Simulation summary

Mo contact to Si(001); r2SCAN with HSE06 band edges; electron barrier 0.436 eV; hole barrier 0.683 eV; vs experiment: Mo on Si: Schottky barrier for electrons = 0.68 eV (n-type, typical value), Schottky barrier for holes = 0.42 eV (p-type Si)
Cmcm BaPd(010) on R-3c ScBO3(10-14); r2SCAN+rVV10 with HSE06 band edges (remark: this method failed a lab check: a barrier's change between two metals on one substrate); electron barrier 0.88 eV; hole barrier 5.44 eV
1L HfSe2 contacted by HfN(100); r2SCAN+rVV10 with HSE06 band edges (remark: this method failed a lab check: a barrier's change between two contacts, against spectra); electron barrier 0.129 eV; hole barrier 1.01 eV
AlF3(10−10) with a Bi(0001) overlayer; r2SCAN+rVV10 with HSE06 band edges; electron barrier 2.04 eV